First-principles data

formula	space group	case	method	remark	result
BaLa2O4	No. 63	-	r2SCAN	-	strongest infrared line 180 cm-1; strongest infrared line's intensity 2140 km/mol; total infrared intensity 6302 km/mol; highest polar longitudinal frequency 524 cm-1
VP/Ge(001) interface	-	-	r2SCAN	-	interface energy 1.54 J/m²
c-BAs	-	silicon substitutional on boron paired with a beryllium substitutional on boron	HSE06	shallow levels aren't counted	only stable charge 0 e
IrCo3	P-6m2	(11-20) surface, 6.4 Å film	r2SCAN	-	calculated band gap 0.00 eV